With r2SCAN+U, we obtain for BaMn2(P2O7)2 [P-1] (at 300 K) a single-grain lattice thermal conductivity κl (a axis, 100 nm grain) of 2.9 W m-1 K-1, a phonon thermal conductivity in the b direction inside one 100 nm grain of 2.9 W m-1 K-1 and a lattice contribution to the thermal conductivity along c within one grain of size 100 nm of 1.6 W m-1 K-1.

Calculations on SrLa₂HfO₆ [R3] (temperature: 300 K) with r²SCAN yield a single-grain lattice thermal conductivity κl (a axis, 100 nm grain) of 3.1 W m-1 K-1, a phonon thermal conductivity in the b direction inside one 100 nm grain of 3.1 W m-1 K-1 and a lattice contribution to the thermal conductivity along c within one grain of size 100 nm of 2.2 W m-1 K-1.

Calculations on ZnTi(BO₃)₂ [P2₁/c] (temperature: 600 K) with r²SCAN yield a single-grain lattice thermal conductivity κl (a axis, 100 nm grain) of 2.1 W m-1 K-1, a phonon thermal conductivity in the b direction inside one 100 nm grain of 1.7 W m-1 K-1 and a lattice contribution to the thermal conductivity along c within one grain of size 100 nm of 2.2 W m-1 K-1.

Calculations on Sr₃Se₂S [P3̄m1] (temperature: 300 K) with r2SCAN+rVV10 yield a single-grain lattice thermal conductivity κl (a axis, 100 nm grain) of 6.0 W m-1 K-1, a phonon thermal conductivity in the b direction inside one 100 nm grain of 6.0 W m-1 K-1 and a lattice contribution to the thermal conductivity along c within one grain of size 100 nm of 5.2 W m-1 K-1.